First-principles data

formula	symmetry	system	theory	remark	thermoelectric power (TEP) at 900 K with doping of 1e+18 per cubic centimetre [μV/K]	thermoelectric power (TEP) at 900 K with doping of 1e+19 per cubic centimetre [μV/K]	thermoelectric power (TEP) at 900 K with doping of 1e+20 per cubic centimetre [μV/K]	thermoelectric power (TEP) at 900 K with doping of 1e+21 per cubic centimetre [μV/K]
KH3F4	R-3c	holes	r2SCAN + SOC	The holes are so heavy that they may hop rather than move in bands, which the calculation assumes	966	768	570	371